[r2SCAN+rVV10] SrSn3Se4 (R-3m), (01-18) surface: surface ionization energy = 4.34 eV
[LDA] O'3-NiNaO2(100) surface (C2/m), film 5.0 angstroms in thickness: largest spin moment on one atom = 0.603 μB
[HSE06] Mo2Ti (Fd-3m): density of states within about 0.4 eV of the Fermi level = 0.433 states/eV per atom, shear modulus (Hill average) = 80.67 GPa, Young's modulus (Hill average) = 215.5 GPa, elastic constant C11 = 305.9 GPa, elastic constant C12 = 175.1 GPa, elastic constant C44 = 92.83 GPa
[r2SCAN] Ga4InP4Sb(100) surface (Imm2), film 7.9 angstroms in thickness: surface energy = 0.67 J/m2
[r2SCAN+rVV10] MoZrAlS5 (R-3m): energy of formation = -1.32 eV/atom
[r2SCAN] Sn4Rh2Sr (Pnma): resistivity times mean free path along worst axis = 73.7 ×10⁻¹⁶ Ω m²
[r2SCAN] Mn6NiPdN2 (P4/mmm): plasma frequency = 3.01 eV, rms Fermi velocity = 3.09 ×10⁵ m/s, resistivity times mean free path = 17.8 ×10⁻¹⁶ Ω m², lowest plasma frequency = 2.33 eV, highest plasma frequency = 3.29 eV, resistivity times mean free path along best axis = 15.3 ×10⁻¹⁶ Ω m²
[r2SCAN+U] FePdPt2O6 (Cmmm), at 300 K: median speed (heat carriers along the worst direction) = 2.3 km/s, median lifetime (heat carriers along the worst direction) = 31 ps